r2SCAN predicts that YPtSn (space group P-62m, No. 189) has a V_zz at the Y nucleus of 3.36 ×10²¹ V/m², a (V_xx − V_yy)/V_zz at the Y site of 0.84, a V_zz at the Sn nucleus of 7.54 ×10²¹ V/m² and a (V_xx − V_yy)/V_zz at the Sn site of 0.57.

r2SCAN predicts that Zr₂N (space group P4₂/mnm, No. 136) has a V_zz at the Zr nucleus of 8.76 ×10²¹ V/m², a (V_xx − V_yy)/V_zz at the Zr site of 0.44, a size of the Zr NMR quadrupolar coupling C_Q of 37.3 MHz, a highest nuclear quadrupole resonance frequency of zirconium of 10.8 MHz, a V_zz at the N nucleus of 0.18 ×10²¹ V/m² and a (V_xx − V_yy)/V_zz at the N site of 0.78.

r2SCAN predicts that La₂Ru (space group Pnma, No. 62) has a V_zz at the Ru nucleus of -18.8 ×10²¹ V/m², a (V_xx − V_yy)/V_zz at the Ru site of 0.58, a size of the Ru NMR quadrupolar coupling C_Q of 209 MHz and a highest nuclear quadrupole resonance frequency of ruthenium of 59.3 MHz.

r2SCAN gives Fe3NiP4 (space group Pm) a V_zz at the Ni nucleus of -1.57 ×10²¹ V/m², a (V_xx − V_yy)/V_zz at the Ni site of 0.69, a size of the Ni NMR quadrupolar coupling C_Q of 6.15 MHz and a highest nuclear quadrupole resonance frequency of nickel of 3.31 MHz.

r2SCAN predicts that potassium chlorosulfate (KSO₃Cl) (space group Pnma, No. 62) has a V_zz at the K nucleus of -1.28 ×10²¹ V/m², a (V_xx − V_yy)/V_zz at the K site of 0.75, a size of the K NMR quadrupolar coupling C_Q of 1.86 MHz, a highest nuclear quadrupole resonance frequency of potassium of 1.02 MHz, a V_zz at the S nucleus of 7.09 ×10²¹ V/m² and a (V_xx − V_yy)/V_zz at the S site of 0.08.

r2SCAN predicts that SmAgS2 (space group P43212) has a V_zz at the Ag nucleus of -13.1 ×10²¹ V/m² and a (V_xx − V_yy)/V_zz at the Ag site of 0.77.

r2SCAN predicts that YMn₂C₂ (space group Fddd, No. 70) has a V_zz at the C nucleus of -1.62 ×10²¹ V/m² and a (V_xx − V_yy)/V_zz at the C site of 0.91.

r2SCAN gives LiHg2IO6 (space group R-3) a V_zz at the Li nucleus of 0.00 ×10²¹ V/m², a V_zz at the I nucleus of -0.133 ×10²¹ V/m², a (V_xx − V_yy)/V_zz at the I site of 0.00, a size of the I NMR quadrupolar coupling C_Q of 2.21 MHz, a highest nuclear quadrupole resonance frequency of iodine of 0.663 MHz and a V_zz at the O nucleus of 13.3 ×10²¹ V/m².

r2SCAN gives KNb(PO4)2 (space group C2/c) a V_zz at the K nucleus of 3.15 ×10²¹ V/m², a (V_xx − V_yy)/V_zz at the K site of 0.75, a size of the K NMR quadrupolar coupling C_Q of 4.60 MHz, a highest nuclear quadrupole resonance frequency of potassium of 2.51 MHz, a V_zz at the Nb nucleus of 4.27 ×10²¹ V/m² and a (V_xx − V_yy)/V_zz at the Nb site of 0.63.

r2SCAN gives YAgF₄ (space group I4₁/amd, No. 141) a V_zz at the Ag nucleus of 2.23 ×10²¹ V/m², a (V_xx − V_yy)/V_zz at the Ag site of 0.00, a V_zz at the Y nucleus of -0.69 ×10²¹ V/m², a (V_xx − V_yy)/V_zz at the Y site of 0.00, a V_zz at the F nucleus of 2.02 ×10²¹ V/m² and a (V_xx − V_yy)/V_zz at the F site of 0.19.

r2SCAN gives Fe₂Co₇Ni (space group C2/m, No. 12) a V_zz at the Fe nucleus of -1.34 ×10²¹ V/m², a (V_xx − V_yy)/V_zz at the Fe site of 0.09, a V_zz at the Ni nucleus of -0.98 ×10²¹ V/m², a (V_xx − V_yy)/V_zz at the Ni site of 0.47, a size of the Ni NMR quadrupolar coupling C_Q of 3.82 MHz and a highest nuclear quadrupole resonance frequency of nickel of 1.98 MHz.

r2SCAN gives LaV4Fe8 (space group I4/mmm) a V_zz at the La nucleus of 3.42 ×10²¹ V/m², a (V_xx − V_yy)/V_zz at the La site of 0.00, a size of the La NMR quadrupolar coupling C_Q of 17.0 MHz, a highest nuclear quadrupole resonance frequency of lanthanum of 3.65 MHz, a V_zz at the V nucleus of 3.37 ×10²¹ V/m² and a (V_xx − V_yy)/V_zz at the V site of 0.34.

r2SCAN gives Ag₂Au₉Sn (space group P4/mmm, No. 123) a V_zz at the Sn nucleus of 2.38 ×10²¹ V/m² and a (V_xx − V_yy)/V_zz at the Sn site of 0.00.

r2SCAN predicts that Y2Rh5InSi2 (space group P4/mbm) has a V_zz at the Si nucleus of -1.72 ×10²¹ V/m² and a (V_xx − V_yy)/V_zz at the Si site of 0.54.

r2SCAN+rVV10 gives PbS3 (space group P21/m) a V_zz at the Pb nucleus of 19.9 ×10²¹ V/m² and a (V_xx − V_yy)/V_zz at the Pb site of 0.93.

r2SCAN gives ThPtAl (space group P-62m, No. 189) a V_zz at the Th nucleus of -25.1 ×10²¹ V/m², a size of the Th NMR quadrupolar coupling C_Q of 1890 MHz, a highest nuclear quadrupole resonance frequency of thorium of 559 MHz, a V_zz at the Al nucleus of -1.04 ×10²¹ V/m² and a (V_xx − V_yy)/V_zz at the Al site of 0.39.